Calculated properties

Calculations on tetragonal Sc5AgSe8 (scandium silver selenide) (space group #82) with DFT (r2SCAN) yield a unit cell volume of 662.4 Å³ and a number of atoms in the cell of 28.
Calculations on BaSb2Te5 (space group P4/mmm) with DFT (r2SCAN) yield a cell volume (8 atoms) of 279.9 Å³ and a volume per atom of 34.99 Å³.
Calculations on anatase TiO2 with DFT (PBEsol) yield a unit-cell volume (Z = 4) of 135.7 Å³ and a volume per atom of 11.31 Å³.
With DFT (r2SCAN), we obtain for monoclinic Sn6In6P2N (space group #12) a cell volume (Z = 2) of 738.3 Å³.
With r²SCAN+rVV10, we obtain for orthorhombic LaBiRuO5 (lanthanum bismuth ruthenium oxide) (space group #62) a unit cell volume of 492.8 Å³ and a number of formula units Z of 4.
With DFT (r2SCAN), we obtain for orthorhombic Cu2V2O7 (copper vanadium oxide) (space group #43) (remark: not the ground state) a cell volume V of 1125 Å³, a number of atoms in the cell of 88 and a volume per atom of 12.79 Å³.
Calculations on Bi4S5Te (space group C2/m) with TM yield a cell volume of 588.4 Å³ and a number of formula units Z of 2.
Calculations on tetragonal intermetallic MoRu2IrAl2 (space group #107) with optPBE-vdW yield a cell volume V of 338.5 Å³, a number of formula units Z of 4 and a volume per atom of 14.10 Å³.
Calculations on rhombohedral PbO (lead oxide) (space group #148) with hybrid DFT (HSE06) yield a cell volume (hexagonal axes) of 922.0 Å³ and a number of formula units Z of 18.
With r²SCAN+U, we obtain for monoclinic CaLaFeSbO6 (space group #4) a volume of the unit cell of 253.2 Å³, a number of atoms in the cell of 20 and a volume per atom of 12.66 Å³.
Calculations on CoNi3Cu8 (space group Pm-3m) with DFT (PBE) yield a volume of the conventional unit cell (12 atoms) of 166.7 Å³.
Calculations on cubic Ag (space group #225) with revPBE yield a unit-cell volume (4 atoms) of 73.59 Å³ and a volume per atom of 18.40 Å³.